Simulation summary

| compound | symmetry | system | theory | Seebeck coefficient S at T = 900 K and doping concentration 1e+18 cm⁻³ [μV K⁻¹] | Seebeck coefficient S at T = 900 K and doping concentration 1e+19 cm⁻³ [μV K⁻¹] | Seebeck coefficient S at T = 900 K and doping concentration 1e+20 cm⁻³ [μV K⁻¹] | Seebeck coefficient S at T = 900 K and doping concentration 1e+21 cm⁻³ [μV K⁻¹] |
|---|---|---|---|---|---|---|---|
| antifluorite potassium hexachloroplatinate | #225 | electrons in the conduction band | HSE06 with spin–orbit coupling | -671 | -473 | -278 | -104 |